DFT results

With r²SCAN+U, we obtain for CsFeGeO4 (P321) a unit cell volume of 253.7 Å³, a number of atoms in the cell of 14 and a volume per atom of 18.12 Å³.

With r2SCAN, we obtain for Fe2TiO5 (Cmcm) a unit cell volume of 362.9 Å³, a number of formula units Z of 4 and a volume per atom of 11.34 Å³.

Calculations on Ag2CuAsSe4 (C2) with r2SCAN yield a unit cell volume (16 atoms) of 389.3 Å³.

With r2SCAN, we obtain for IrAl3 (P6_3/mmc) a unit cell volume of 122.3 Å³, a number of formula units Z of 2 and a volume per atom of 15.29 Å³.

Calculations on K3Ta2AsSe11 (Cc) with HSEsol yield a unit cell volume of 1880 Å³ and a number of atoms in the cell of 68.

Calculations on Ag2AuZn3 (Fmmm) with r2SCAN yield a unit cell volume (Z = 8) of 759.4 Å³ and a volume per atom of 15.82 Å³.

Calculations on TaFeGa (Imma) with r2SCAN yield a unit cell volume of 170.3 Å³ and a number of atoms in the cell of 12.

With r2SCAN, we obtain for SrEuZr2O6 (Cmmm) a unit cell volume (20 atoms) of 278.2 Å³.

Calculations on LaAuAs (P6_3/mmc) with r2SCAN yield a unit cell volume (12 atoms) of 289.6 Å³.

With HSE06, we obtain for Ag2MgSiO4 (I-42m) a unit cell volume of 207.9 Å³, a number of atoms in the cell of 16 and a volume per atom of 12.99 Å³.

Calculations on PbPd2TiO5 (Cmmm) with r2SCAN yield a unit cell volume of 466.6 Å³ and a number of formula units Z of 4.

Calculations on Cu7GaAl6O14 (R-3) with r2SCAN yield a unit cell volume (hexagonal axes) of 843.4 Å³ and a number of formula units Z of 3.